DFT results

Ag₄BiP₁₀ (R3m, rhombohedral)
functional: DFT (r2SCAN)
plasma frequency: 2.16 eV
rms Fermi velocity: 4.72 ×10⁵ m/s
resistivity times mean free path: 51.9 ×10⁻¹⁶ Ω m²
lowest plasma frequency: 1.49 eV
highest plasma frequency: 2.42 eV
resistivity times mean free path along best axis: 42.1 ×10⁻¹⁶ Ω m²

Co₆DyGe₆ (P6/mmm, hexagonal)
functional: DFT (r2SCAN)
plasma frequency: 2.16 eV
rms Fermi velocity: 3.29 ×10⁵ m/s
resistivity times mean free path: 37.1 ×10⁻¹⁶ Ω m²
lowest plasma frequency: 1.70 eV
highest plasma frequency: 2.87 eV
resistivity times mean free path along best axis: 22.3 ×10⁻¹⁶ Ω m²

Ca3Zn2 (Immm)
functional: DFT (r2SCAN)
plasma frequency: 4.08 eV
rms Fermi velocity: 4.87 ×10⁵ m/s
resistivity times mean free path: 16.2 ×10⁻¹⁶ Ω m²
lowest plasma frequency: 2.26 eV
highest plasma frequency: 4.96 eV
resistivity times mean free path along best axis: 11.8 ×10⁻¹⁶ Ω m²

Rh₅VZr₆ (Immm, orthorhombic)
functional: DFT (r2SCAN)
plasma frequency: 3.19 eV
rms Fermi velocity: 2.92 ×10⁵ m/s
resistivity times mean free path: 15.6 ×10⁻¹⁶ Ω m²
lowest plasma frequency: 2.87 eV
highest plasma frequency: 3.55 eV
resistivity times mean free path along best axis: 12.6 ×10⁻¹⁶ Ω m²

AuGa₆Pd₅ (Cmmm, orthorhombic)
functional: DFT (r2SCAN)
plasma frequency: 6.79 eV
rms Fermi velocity: 9.87 ×10⁵ m/s
resistivity times mean free path: 10.7 ×10⁻¹⁶ Ω m²
lowest plasma frequency: 6.53 eV
highest plasma frequency: 7.00 eV
resistivity times mean free path along best axis: 10.3 ×10⁻¹⁶ Ω m²

Ag₅Pd₂Pt (Immm, orthorhombic)
functional: DFT (r2SCAN)
plasma frequency: 5.37 eV
rms Fermi velocity: 6.96 ×10⁵ m/s
resistivity times mean free path: 13.1 ×10⁻¹⁶ Ω m²
lowest plasma frequency: 4.40 eV
highest plasma frequency: 6.62 eV
resistivity times mean free path along best axis: 8.61 ×10⁻¹⁶ Ω m²

IrLa₂Rh₃Si₄ (P4̄m2, tetragonal)
functional: DFT (r2SCAN)
plasma frequency: 4.00 eV
rms Fermi velocity: 4.97 ×10⁵ m/s
resistivity times mean free path: 17.3 ×10⁻¹⁶ Ω m²
lowest plasma frequency: 3.34 eV
highest plasma frequency: 5.07 eV
resistivity times mean free path along best axis: 11.8 ×10⁻¹⁶ Ω m²

As₂La₅Sb₂ (Cmce, orthorhombic)
functional: r²SCAN+rVV10
plasma frequency: 2.00 eV
rms Fermi velocity: 2.29 ×10⁵ m/s
resistivity times mean free path: 30.3 ×10⁻¹⁶ Ω m²
lowest plasma frequency: 1.80 eV
highest plasma frequency: 2.26 eV
resistivity times mean free path along best axis: 24.0 ×10⁻¹⁶ Ω m²

ordered Ba₃GeBr₁.₅Cl₀.₅ (C2/m, monoclinic)
functional: r²SCAN+rVV10
plasma frequency: 0.46 eV
rms Fermi velocity: 1.51 ×10⁵ m/s
resistivity times mean free path: 410 ×10⁻¹⁶ Ω m²
lowest plasma frequency: 0.11 eV
highest plasma frequency: 0.63 eV
resistivity times mean free path along best axis: 211 ×10⁻¹⁶ Ω m²

AgAu4Zn5 (P4/mmm)
functional: DFT (r2SCAN)
plasma frequency: 8.65 eV
rms Fermi velocity: 14.0 ×10⁵ m/s
resistivity times mean free path: 9.45 ×10⁻¹⁶ Ω m²
lowest plasma frequency: 8.36 eV
highest plasma frequency: 8.79 eV
resistivity times mean free path along best axis: 9.03 ×10⁻¹⁶ Ω m²

Br₈Mn₃Na (C2/m, monoclinic)
functional: r²SCAN+U+rVV10
plasma frequency: 1.07 eV
rms Fermi velocity: 1.53 ×10⁵ m/s
resistivity times mean free path: 70.7 ×10⁻¹⁶ Ω m²
lowest plasma frequency: 0.38 eV
highest plasma frequency: 1.38 eV
resistivity times mean free path along best axis: 46.7 ×10⁻¹⁶ Ω m²

IrPtSr₂Zn₆ (Fm3̄m, cubic)
functional: DFT (r2SCAN)
plasma frequency: 4.00 eV
rms Fermi velocity: 8.70 ×10⁵ m/s
resistivity times mean free path: 28.8 ×10⁻¹⁶ Ω m²

Hf4In5Al2 (P2/m)
functional: DFT (r2SCAN)
plasma frequency: 2.89 eV
rms Fermi velocity: 3.64 ×10⁵ m/s
resistivity times mean free path: 24.8 ×10⁻¹⁶ Ω m²
lowest plasma frequency: 1.80 eV
highest plasma frequency: 3.84 eV
resistivity times mean free path along best axis: 16.7 ×10⁻¹⁶ Ω m²

Al₃C₃Ta₂Zr₄ (C2/c, monoclinic)
functional: DFT (r2SCAN)
plasma frequency: 2.84 eV
rms Fermi velocity: 4.15 ×10⁵ m/s
resistivity times mean free path: 27.1 ×10⁻¹⁶ Ω m²
lowest plasma frequency: 2.58 eV
highest plasma frequency: 3.00 eV
resistivity times mean free path along best axis: 25.9 ×10⁻¹⁶ Ω m²

AgCHf₃ (Cmcm, orthorhombic)
functional: DFT (r2SCAN)
plasma frequency: 2.99 eV
rms Fermi velocity: 3.45 ×10⁵ m/s
resistivity times mean free path: 19.7 ×10⁻¹⁶ Ω m²
lowest plasma frequency: 2.38 eV
highest plasma frequency: 3.51 eV
resistivity times mean free path along best axis: 14.9 ×10⁻¹⁶ Ω m²

Al₄Fe₃Pt (Pmmm, orthorhombic)
functional: DFT (r2SCAN)
plasma frequency: 3.32 eV
rms Fermi velocity: 4.83 ×10⁵ m/s
resistivity times mean free path: 23.0 ×10⁻¹⁶ Ω m²
lowest plasma frequency: 1.64 eV
highest plasma frequency: 4.66 eV
resistivity times mean free path along best axis: 12.8 ×10⁻¹⁶ Ω m²